[LDA] Ca3SO6 [R-3], on the lattice of Ca3SeO6 (remark: doubtful): me* = 0.59 m_e
[LDA] In4S4TeSe [Imm2]: me* = 0.20 m_e
[r2SCAN+U] Mn5(HAsO4)2(AsO4)2·10H2O [P-1]: me* = 0.52 m_e
[r2SCAN] ZnC4H4S4 [C2] (remark: doubtful): me* = 2.06 m_e
[rev-vdW-DF2] rhombohedral tungsten disulphide, shear strain of +3% between the [1-100] and [11-20] directions (remark: doubtful): me* = 0.56 m_e
[r2SCAN+rVV10] C6H12O4S [P21]: me* = 1.60 m_e
[PBEsol] Ag2TaNbO6 (silver tantalum niobium oxide) [R3]: me* = 0.66 m_e
[r2SCAN+D3(BJ)] S3Se3SiSn2 [P3m1]: me* = 0.49 m_e
[r2SCAN] delafossite silver aluminum oxide [R-3m]: me* = 0.54 m_e
[r2SCAN] RbNaH2Cl4 [I422]: me* = 0.45 m_e
[HSE06] monoclinic tungsten(VI) oxide [P21/c], +0.5% isotropic strain within the (010) plane (remark: doubtful: the result may have an error that comes from the set-up or the analysis): me* = 0.41 m_e; vs experiment: unstrained WO3 (P21/c): electron mass = 0.9 m_e (298 K, approximate value)
[r2SCAN] YAcF6 (yttrium actinium fluoride) [P42/m]: me* = 0.62 m_e
[r2SCAN] CsBaZnF6 (cesium barium zinc fluoride) [Imma]: me* = 20.00 m_e
[PBEsol] intermetallic LiScAuGa [F-43m]: me* = 0.89 m_e
[BLYP] Sr3Mg2Ag2P4 (strontium magnesium silver phosphide) [P-3m1]: me* = 0.41 m_e
[r2SCAN] sodium peroxide (Na2O2) [P-62m]: me* = 0.74 m_e
[r2SCAN] Na4WO5 (sodium tungsten oxide) [P-1]: me* = 4.50 m_e
[r2SCAN] Rb2KIrO6 (rubidium potassium iridium oxide) [Fm-3m]: me* = 1.40 m_e
[r2SCAN] SrSnS2 (strontium tin sulfide) [Cm]: me* = 0.19 m_e
[LDA] intermetallic LiHfRhPb [F-43m]: me* = 2.61 m_e
[r2SCAN+rVV10] InGa4Sb5 (indium gallium antimonide) [R3m]: me* = 0.03 m_e
[r2SCAN] NaO7S2Tl [P-1]: me* = 0.82 m_e
[r2SCAN+rVV10] Ca5Se4Te [I4/m] (remark: doubtful): me* = 0.38 m_e
[r2SCAN] TlMnScS3 (thallium manganese scandium sulfide) [Cmcm]: me* = 2.30 m_e